{"compound": "9R-BaRuO3", "space_group": "R-3m, No. 166", "system": "uniaxial strain ε = -0.8% along [0001]", "method": "PET-MAD-S 1.6 (machine-learned potential)", "min. optical phonon freq. at Γ (imag. as negative) [1/cm]": 49.55}
{"compound": "ordered K0.5Na0.5CaCl3", "space_group": "R3, No. 146", "method": "r²SCAN+rVV10", "energy above the convex hull [meV atom⁻¹]": 31, "cohesive energy per atom [eV per atom]": 4.00, "density [g/cm³]": 2.14}
{"compound": "CaLa2Ag2", "space_group": "P4/mbm, No. 127", "method": "r²SCAN", "abs(C_Q) for La [MHz]": 17.0, "highest pure quadrupole resonance frequency of lanthanum [MHz]": 3.62, "EFG tensor eigenvalue V_zz for Ag [×10²¹ V/m²]": 7.18, "electric field gradient asymmetry η at the silver nucleus": 0.27}
{"compound": "YbAg", "space_group": "Pm-3m, No. 221", "method": "r²SCAN", "DOS at the Fermi level (SOC included) [per eV per atom]": 1.82}
{"compound": "ordered Mg0.5Cd0.5S", "space_group": "Pna21, No. 33", "method": "r²SCAN", "vibrational free energy at 50 K [meV atom⁻¹]": 38, "vibrational free energy at 100 K [meV atom⁻¹]": 35, "vibrational free energy at 200 K [meV atom⁻¹]": 17, "vibrational free energy at 298 K [meV atom⁻¹]": -10, "vibrational free energy at 600 K [meV atom⁻¹]": -134, "vibrational free energy at 1000 K [meV atom⁻¹]": -358}
{"compound": "AlZr2Se6", "space_group": "P21/m, No. 11", "method": "r²SCAN+rVV10", "magnetic moment per atom [μB per atom]": 0.00}
{"compound": "Cs2LaPuO6", "space_group": "Fm-3m", "method": "r²SCAN+U", "5p orbital population per Cs atom (occupied states)": 5.9, "occupied Cs 5p band centre relative to the VBM [eV]": -6.24, "5d orbital population per La atom (occupied states)": 1.1, "occupied La 5d band centre relative to the VBM [eV]": -2.41, "4f orbital population per La atom (occupied states)": 0.2, "occupied La 4f band centre relative to the VBM [eV]": -1.35}
{"compound": "La3YO6", "space_group": "Ia-3, No. 206", "system": "H at an interstitial site, in the growth environment that most promotes this defect", "method": "r²SCAN with HSE06 band edges", "remark": "further charges may be stable", "defect formation energy with E_F halfway between the VBM and CBM [eV]": 0.39}
{"compound": "C14H15ClN4O", "space_group": "P-1, No. 2", "method": "r²SCAN+rVV10", "energy above the convex hull [meV atom⁻¹]": 226, "cohesive energy per atom [eV per atom]": 4.87, "density [g/cm³]": 1.45}
{"compound": "Pnma Ca3AsN(110) on I41/amd ZrSiO4(100)", "method": "r²SCAN+rVV10 with HSE06 band edges", "valence band offset E_v(Ca3AsN) − E_v(ZrSiO4) [eV]": 5.23, "conduction band offset E_c(Ca3AsN) − E_c(ZrSiO4) [eV]": 0.369}
{"compound": "PbSn4Te5", "space_group": "C2/m, No. 12", "method": "r²SCAN", "atomic volume [Å3/atom]": 32.9}
{"compound": "CTe2", "space_group": "Pbcn, No. 60", "system": "ε_biax = +1.6% in the (001) plane", "method": "rVV10", "remark": "doubtful", "CBM effective mass [m₀]": 0.66}